1. TaCo₂Al₅ in I4/mmm, tetragonal: DFT-PBEsol bulk modulus 157 GPa
2. CaCd₃O₄ in Cmmm, orthorhombic: DFT (r2SCAN) bulk modulus 140 GPa
3. Ag₂NiGeS₄ in I-4, tetragonal: PET-OMat-S (machine-learned potential) bulk modulus 60 GPa
4. Sc₃BiN in Pm-3m, cubic: DFT (r2SCAN) bulk modulus 107 GPa
5. Tm₂In in P6₃/mmc, hexagonal: DFT (r2SCAN) bulk modulus 62 GPa
6. YScNi₂Ga₂ in P-3m1, trigonal: DFT (r2SCAN) bulk modulus 104 GPa
7. Ru₃ZnSi₂ in P4/mmm, tetragonal: DFT (r2SCAN) bulk modulus 241 GPa
8. 4H-BaMnO3 in P63/mmc: r²SCAN+U bulk modulus 132 GPa
9. WIr₅ in Amm2, orthorhombic: PET-MAD-S 1.6 (machine-learned potential) bulk modulus 274 GPa
10. La₂Pd₆Zn in P-3m1, trigonal: DFT (r2SCAN) bulk modulus 115 GPa
11. NbMnCo₄ in F-43m, cubic: DFT (r2SCAN) bulk modulus 187 GPa
12. CuZn2AlS4 in I-4: DFT (r2SCAN) bulk modulus 83 GPa
13. Sr3MgGeN4 in Pnna: DFT (r2SCAN) bulk modulus 80 GPa
14. Zr₅BN₄ in I4/m, tetragonal: DFT (r2SCAN) bulk modulus 239 GPa
15. RbSrSi₂NH₆F₂₂ in P1, triclinic: DFT (r2SCAN) bulk modulus 13 GPa
16. AlIn₃P₃Sb in Pm, monoclinic: DFT-PBEsol bulk modulus 63 GPa
17. Ag₂CdSnTe₂Se₂ in Fmm2, orthorhombic: r²SCAN+rVV10 bulk modulus 47 GPa
18. TlSn2Se3 in Immm: r²SCAN+rVV10 bulk modulus 51 GPa
19. Sc₄Bi₃As in Cmmm, orthorhombic: r²SCAN+rVV10 bulk modulus 72 GPa
20. LiMg₂NTe in P4/mmm, tetragonal: DFT-PBEsol bulk modulus 72 GPa
21. Au₃Pd₂In in P-6m2, hexagonal: PET-OMat-S (machine-learned potential) bulk modulus 120 GPa
22. La₄CoPd₃ in Pmm2, orthorhombic: DFT (r2SCAN) bulk modulus 62 GPa
23. C₁₂H₁₁NO₃ in P-1, triclinic: r²SCAN+rVV10 bulk modulus 12 GPa
24. C₁₂H₁₄CoLiN₁₀O₂ in C2/c, monoclinic: r²SCAN+rVV10 bulk modulus 18 GPa